Calculations on holes in Li$_{2}$CaHfF$_{8}$ (space group I$\bar{4}$, #82) with HSE06 with spin–orbit coupling (remark: The holes are so heavy that they may hop rather than move in bands, which the calculation assumes) yield a Seebeck coefficient at 900 K and a carrier concentration of 1e+18 cm⁻³ of 902 μV K⁻¹, a Seebeck coefficient at 900 K and a carrier concentration of 1e+19 cm⁻³ of 704 μV K⁻¹, a Seebeck coefficient at 900 K and a carrier concentration of 1e+20 cm⁻³ of 505 μV K⁻¹ and a Seebeck coefficient at 900 K and a carrier concentration of 1e+21 cm⁻³ of 306 μV K⁻¹. Calculations on holes in KSnAs (space group P6$_{3}$mc, #186) with HSE06 with spin–orbit coupling yield a Seebeck coefficient at 900 K and a carrier concentration of 1e+18 cm⁻³ of 530 μV K⁻¹, a Seebeck coefficient at 900 K and a carrier concentration of 1e+19 cm⁻³ of 385 μV K⁻¹ and a Seebeck coefficient at 900 K and a carrier concentration of 1e+20 cm⁻³ of 197 μV K⁻¹. Calculations on holes in Sm$_{3}$AuO$_{6}$ (space group P$\bar{1}$, #2) with r2SCAN with spin–orbit coupling yield a Seebeck coefficient at 900 K and a carrier concentration of 1e+18 cm⁻³ of 776 μV K⁻¹, a Seebeck coefficient at 900 K and a carrier concentration of 1e+19 cm⁻³ of 578 μV K⁻¹, a Seebeck coefficient at 900 K and a carrier concentration of 1e+20 cm⁻³ of 380 μV K⁻¹ and a Seebeck coefficient at 900 K and a carrier concentration of 1e+21 cm⁻³ of 185 μV K⁻¹. Calculations on electrons in Ba$_{2}$HfTiO$_{6}$ (space group P4mm, #99) with HSE06 with spin–orbit coupling yield a Seebeck coefficient at 900 K and a carrier concentration of 1e+18 cm⁻³ of -658 μV K⁻¹, a Seebeck coefficient at 900 K and a carrier concentration of 1e+19 cm⁻³ of -460 μV K⁻¹, a Seebeck coefficient at 900 K and a carrier concentration of 1e+20 cm⁻³ of -270 μV K⁻¹ and a Seebeck coefficient at 900 K and a carrier concentration of 1e+21 cm⁻³ of -126 μV K⁻¹. With r2SCAN with spin–orbit coupling, we obtain for holes in Sr$_{3}$Co(CN)$_{3}$ (space group P6$_{3}$/m, #176) (remark: The undoped crystal's own electrons and holes change the coefficient by 10 μV/K or more up to 10¹⁸ per cm³ at 900 K, and the second set's often at heavier doping and lower temperature too. Those values hang on the gap, and on giving electrons and holes the same relaxation time. r2SCAN usually makes a gap too narrow. HSE06 gives these bands a gap of 1.68 eV) a Seebeck coefficient at 900 K and a carrier concentration of 1e+18 cm⁻³ of 551 μV K⁻¹, a Seebeck coefficient at 900 K and a carrier concentration of 1e+19 cm⁻³ of 608 μV K⁻¹, a Seebeck coefficient at 900 K and a carrier concentration of 1e+20 cm⁻³ of 412 μV K⁻¹ and a Seebeck coefficient at 900 K and a carrier concentration of 1e+21 cm⁻³ of 209 μV K⁻¹. Calculations on electrons in MgHg$_{2}$Te$_{3}$ (space group Cmc2$_{1}$, #36) with r2SCAN with spin–orbit coupling (remark: The undoped crystal's own electrons and holes change the coefficient by 10 μV/K or more up to 10¹⁸ per cm³ at 900 K, and the second set's often at heavier doping and lower temperature too. Those values hang on the gap, and on giving electrons and holes the same relaxation time. r2SCAN usually makes a gap too narrow. HSE06 gives these bands a gap of 0.83 eV) yield a Seebeck coefficient at 900 K and a carrier concentration of 1e+18 cm⁻³ of -276 μV K⁻¹ and a Seebeck coefficient at 900 K and a carrier concentration of 1e+19 cm⁻³ of -154 μV K⁻¹. Calculations on holes in Ag$_{2}$MgSiS$_{4}$ (space group I$\bar{4}$2m, #121) with HSE06 with spin–orbit coupling yield a Seebeck coefficient at 900 K and a carrier concentration of 1e+18 cm⁻³ of 768 μV K⁻¹, a Seebeck coefficient at 900 K and a carrier concentration of 1e+19 cm⁻³ of 570 μV K⁻¹, a Seebeck coefficient at 900 K and a carrier concentration of 1e+20 cm⁻³ of 373 μV K⁻¹ and a Seebeck coefficient at 900 K and a carrier concentration of 1e+21 cm⁻³ of 188 μV K⁻¹. With r2SCAN with spin–orbit coupling, we obtain for holes in Sr$_{2}$YTaO$_{6}$ (space group I4/m, #87) a Seebeck coefficient at 900 K and a carrier concentration of 1e+18 cm⁻³ of 913 μV K⁻¹, a Seebeck coefficient at 900 K and a carrier concentration of 1e+19 cm⁻³ of 715 μV K⁻¹, a Seebeck coefficient at 900 K and a carrier concentration of 1e+20 cm⁻³ of 516 μV K⁻¹ and a Seebeck coefficient at 900 K and a carrier concentration of 1e+21 cm⁻³ of 318 μV K⁻¹. With HSE06 with spin–orbit coupling, we obtain for holes in InAsTe$_{3}$ (space group P2$_{1}$/m, #11) a Seebeck coefficient at 900 K and a carrier concentration of 1e+18 cm⁻³ of -88 μV K⁻¹, a Seebeck coefficient at 900 K and a carrier concentration of 1e+19 cm⁻³ of -74 μV K⁻¹, a Seebeck coefficient at 900 K and a carrier concentration of 1e+20 cm⁻³ of 80 μV K⁻¹ and a Seebeck coefficient at 900 K and a carrier concentration of 1e+21 cm⁻³ of 146 μV K⁻¹. Calculations on holes in CuNbF$_{6}$ (space group Fm$\bar{3}$m, #225) with HSE06 with spin–orbit coupling yield a Seebeck coefficient at 900 K and a carrier concentration of 1e+18 cm⁻³ of 884 μV K⁻¹, a Seebeck coefficient at 900 K and a carrier concentration of 1e+19 cm⁻³ of 686 μV K⁻¹, a Seebeck coefficient at 900 K and a carrier concentration of 1e+20 cm⁻³ of 488 μV K⁻¹ and a Seebeck coefficient at 900 K and a carrier concentration of 1e+21 cm⁻³ of 287 μV K⁻¹. Calculations on holes in cubic BaZrO3 (space group Pm-3m) with r2SCAN with spin–orbit coupling yield a Seebeck coefficient at 900 K and a carrier concentration of 1e+18 cm⁻³ of 861 μV K⁻¹, a Seebeck coefficient at 900 K and a carrier concentration of 1e+19 cm⁻³ of 663 μV K⁻¹, a Seebeck coefficient at 900 K and a carrier concentration of 1e+20 cm⁻³ of 465 μV K⁻¹ and a Seebeck coefficient at 900 K and a carrier concentration of 1e+21 cm⁻³ of 268 μV K⁻¹. With r2SCAN with spin–orbit coupling, we obtain for electrons in Ag2CdSiTe2Se2 (space group C2) (remark: The undoped crystal's own electrons and holes change the coefficient by 10 μV/K or more up to 10¹⁸ per cm³ at 900 K, and the second set's often at heavier doping and lower temperature too. Those values hang on the gap, and on giving electrons and holes the same relaxation time. r2SCAN usually makes a gap too narrow. HSE06 gives these bands a gap of 1.18 eV) a Seebeck coefficient at 900 K and a carrier concentration of 1e+18 cm⁻³ of -356 μV K⁻¹, a Seebeck coefficient at 900 K and a carrier concentration of 1e+19 cm⁻³ of -202 μV K⁻¹ and a Seebeck coefficient at 900 K and a carrier concentration of 1e+20 cm⁻³ of -108 μV K⁻¹. Calculations on electrons in Y3AgO6 (space group P-1) with r2SCAN with spin–orbit coupling (remark: The undoped crystal's own electrons and holes change the coefficient by 10 μV/K or more up to 10¹⁸ per cm³ at 900 K, and the second set's often at heavier doping and lower temperature too. Those values hang on the gap, and on giving electrons and holes the same relaxation time. r2SCAN usually makes a gap too narrow. HSE06 gives these bands a gap of 2.47 eV) yield a Seebeck coefficient at 900 K and a carrier concentration of 1e+18 cm⁻³ of -712 μV K⁻¹, a Seebeck coefficient at 900 K and a carrier concentration of 1e+19 cm⁻³ of -536 μV K⁻¹, a Seebeck coefficient at 900 K and a carrier concentration of 1e+20 cm⁻³ of -339 μV K⁻¹ and a Seebeck coefficient at 900 K and a carrier concentration of 1e+21 cm⁻³ of -150 μV K⁻¹. With HSE06, we obtain for holes in NdRh3C (space group Pm-3m) a Seebeck coefficient at 900 K and a carrier concentration of 1e+18 cm⁻³ of -9 μV K⁻¹, a Seebeck coefficient at 900 K and a carrier concentration of 1e+19 cm⁻³ of -9 μV K⁻¹, a Seebeck coefficient at 900 K and a carrier concentration of 1e+20 cm⁻³ of -8 μV K⁻¹ and a Seebeck coefficient at 900 K and a carrier concentration of 1e+21 cm⁻³ of 6 μV K⁻¹. With r2SCAN with spin–orbit coupling, we obtain for holes in ZnSiP (space group C2/m) (remark: The undoped crystal's own electrons and holes change the coefficient by 10 μV/K or more up to 10¹⁹ per cm³ at 300 K, up to 10²⁰ at 600 K and up to 10²⁰ at 900 K, and the second set's often at heavier doping and lower temperature too. Those values, of which some even have their sign reversed, hang on the overlap, and on giving electrons and holes the same relaxation time. r2SCAN can close a real gap. HSE06 gives these bands a gap of 0.37 eV) a Seebeck coefficient at 900 K and a carrier concentration of 1e+18 cm⁻³ of -38 μV K⁻¹, a Seebeck coefficient at 900 K and a carrier concentration of 1e+19 cm⁻³ of -18 μV K⁻¹, a Seebeck coefficient at 900 K and a carrier concentration of 1e+20 cm⁻³ of 104 μV K⁻¹ and a Seebeck coefficient at 900 K and a carrier concentration of 1e+21 cm⁻³ of 73 μV K⁻¹. Calculations on holes in Ag$_{2}$ZnGeTe$_{4}$ (space group I$\bar{4}$, #82) with HSE06 with spin–orbit coupling yield a Seebeck coefficient at 900 K and a carrier concentration of 1e+18 cm⁻³ of 376 μV K⁻¹, a Seebeck coefficient at 900 K and a carrier concentration of 1e+19 cm⁻³ of 386 μV K⁻¹, a Seebeck coefficient at 900 K and a carrier concentration of 1e+20 cm⁻³ of 210 μV K⁻¹ and a Seebeck coefficient at 900 K and a carrier concentration of 1e+21 cm⁻³ of 82 μV K⁻¹. Calculations on holes in Al$_{2}$Te$_{5}$ (space group I4/m, #87) with r2SCAN with spin–orbit coupling (remark: The undoped crystal's own electrons and holes change the coefficient by 10 μV/K or more up to 10¹⁸ per cm³ at 900 K, and the second set's often at heavier doping and lower temperature too. Those values hang on the gap, and on giving electrons and holes the same relaxation time. r2SCAN usually makes a gap too narrow. HSE06 gives these bands a gap of 1.58 eV) yield a Seebeck coefficient at 900 K and a carrier concentration of 1e+18 cm⁻³ of 738 μV K⁻¹, a Seebeck coefficient at 900 K and a carrier concentration of 1e+19 cm⁻³ of 551 μV K⁻¹, a Seebeck coefficient at 900 K and a carrier concentration of 1e+20 cm⁻³ of 352 μV K⁻¹ and a Seebeck coefficient at 900 K and a carrier concentration of 1e+21 cm⁻³ of 154 μV K⁻¹. Calculations on holes in CuMgInTe$_{3}$ (space group Cm, #8) with HSE06 with spin–orbit coupling yield a Seebeck coefficient at 900 K and a carrier concentration of 1e+18 cm⁻³ of 632 μV K⁻¹, a Seebeck coefficient at 900 K and a carrier concentration of 1e+19 cm⁻³ of 436 μV K⁻¹, a Seebeck coefficient at 900 K and a carrier concentration of 1e+20 cm⁻³ of 249 μV K⁻¹ and a Seebeck coefficient at 900 K and a carrier concentration of 1e+21 cm⁻³ of 94 μV K⁻¹. Calculations on electrons in CaLaAl$_{3}$O$_{7}$ (space group P2$_{1}$, #4) with HSE06 with spin–orbit coupling yield a Seebeck coefficient at 900 K and a carrier concentration of 1e+18 cm⁻³ of -549 μV K⁻¹, a Seebeck coefficient at 900 K and a carrier concentration of 1e+19 cm⁻³ of -352 μV K⁻¹ and a Seebeck coefficient at 900 K and a carrier concentration of 1e+20 cm⁻³ of -166 μV K⁻¹. With r2SCAN+U with spin–orbit coupling, we obtain for conduction electrons in hexagonal perovskite BaNiO3 a Seebeck coefficient at 900 K and a carrier concentration of 1e+18 cm⁻³ of -865 μV K⁻¹, a Seebeck coefficient at 900 K and a carrier concentration of 1e+19 cm⁻³ of -667 μV K⁻¹, a Seebeck coefficient at 900 K and a carrier concentration of 1e+20 cm⁻³ of -469 μV K⁻¹ and a Seebeck coefficient at 900 K and a carrier concentration of 1e+21 cm⁻³ of -272 μV K⁻¹. With HSE06 with spin–orbit coupling, we obtain for holes in SrMg$_{5}$Sb$_{4}$ (space group P$\bar{3}$m1, #164) a Seebeck coefficient at 900 K and a carrier concentration of 1e+19 cm⁻³ of 337 μV K⁻¹, a Seebeck coefficient at 900 K and a carrier concentration of 1e+20 cm⁻³ of 178 μV K⁻¹ and a Seebeck coefficient at 900 K and a carrier concentration of 1e+21 cm⁻³ of 63 μV K⁻¹. Calculations on holes in La$_{6}$UO$_{12}$ (space group R$\bar{3}$, #148) with HSE06 with spin–orbit coupling (remark: The holes are so heavy that they may hop rather than move in bands, which the calculation assumes) yield a Seebeck coefficient at 900 K and a carrier concentration of 1e+18 cm⁻³ of 852 μV K⁻¹, a Seebeck coefficient at 900 K and a carrier concentration of 1e+19 cm⁻³ of 653 μV K⁻¹, a Seebeck coefficient at 900 K and a carrier concentration of 1e+20 cm⁻³ of 455 μV K⁻¹ and a Seebeck coefficient at 900 K and a carrier concentration of 1e+21 cm⁻³ of 253 μV K⁻¹. With r2SCAN with spin–orbit coupling, we obtain for holes in half-Heusler LuNiBi (remark: The undoped crystal's own electrons and holes change the coefficient by 10 μV/K or more up to 10¹⁹ per cm³ at 300 K, up to 10²⁰ at 600 K and up to 10²⁰ at 900 K, and the second set's often at heavier doping and lower temperature too. Those values, of which some even have their sign reversed, hang on the gap, and on giving electrons and holes the same relaxation time. HSE06 gives these bands a gap of 0.09 eV) a Seebeck coefficient at 900 K and a carrier concentration of 1e+18 cm⁻³ of -16 μV K⁻¹, a Seebeck coefficient at 900 K and a carrier concentration of 1e+19 cm⁻³ of -1 μV K⁻¹, a Seebeck coefficient at 900 K and a carrier concentration of 1e+20 cm⁻³ of 106 μV K⁻¹ and a Seebeck coefficient at 900 K and a carrier concentration of 1e+21 cm⁻³ of 72 μV K⁻¹. With HSE06 with spin–orbit coupling, we obtain for holes in SrCa5S6 (space group C2/m) a Seebeck coefficient at 900 K and a carrier concentration of 1e+18 cm⁻³ of 704 μV K⁻¹, a Seebeck coefficient at 900 K and a carrier concentration of 1e+19 cm⁻³ of 507 μV K⁻¹, a Seebeck coefficient at 900 K and a carrier concentration of 1e+20 cm⁻³ of 313 μV K⁻¹ and a Seebeck coefficient at 900 K and a carrier concentration of 1e+21 cm⁻³ of 144 μV K⁻¹. With r2SCAN with spin–orbit coupling, we obtain for holes in Ba$_{6}$BiP$_{3}$ (space group P2$_{1}$/m, #11) (remark: The undoped crystal's own electrons and holes change the coefficient by 10 μV/K or more up to 10¹⁸ per cm³ at 600 K and up to 10¹⁹ at 900 K, and the second set's often at heavier doping and lower temperature too. Those values hang on the gap, and on giving electrons and holes the same relaxation time. r2SCAN usually makes a gap too narrow. HSE06 gives these bands a gap of 0.78 eV) a Seebeck coefficient at 900 K and a carrier concentration of 1e+18 cm⁻³ of 181 μV K⁻¹, a Seebeck coefficient at 900 K and a carrier concentration of 1e+19 cm⁻³ of 310 μV K⁻¹, a Seebeck coefficient at 900 K and a carrier concentration of 1e+20 cm⁻³ of 217 μV K⁻¹ and a Seebeck coefficient at 900 K and a carrier concentration of 1e+21 cm⁻³ of 26 μV K⁻¹. With r2SCAN with spin–orbit coupling, we obtain for holes in Cu$_{2}$BeSiS$_{4}$ (space group I$\bar{4}$2m, #121) a Seebeck coefficient at 900 K and a carrier concentration of 1e+18 cm⁻³ of 754 μV K⁻¹, a Seebeck coefficient at 900 K and a carrier concentration of 1e+19 cm⁻³ of 556 μV K⁻¹, a Seebeck coefficient at 900 K and a carrier concentration of 1e+20 cm⁻³ of 361 μV K⁻¹ and a Seebeck coefficient at 900 K and a carrier concentration of 1e+21 cm⁻³ of 188 μV K⁻¹. Calculations on holes in hexagonal Ga$_{2}$S$_{3}$ (space group P6$_{1}$, #169) with r2SCAN with spin–orbit coupling yield a Seebeck coefficient at 900 K and a carrier concentration of 1e+18 cm⁻³ of 736 μV K⁻¹, a Seebeck coefficient at 900 K and a carrier concentration of 1e+19 cm⁻³ of 538 μV K⁻¹, a Seebeck coefficient at 900 K and a carrier concentration of 1e+20 cm⁻³ of 339 μV K⁻¹ and a Seebeck coefficient at 900 K and a carrier concentration of 1e+21 cm⁻³ of 141 μV K⁻¹.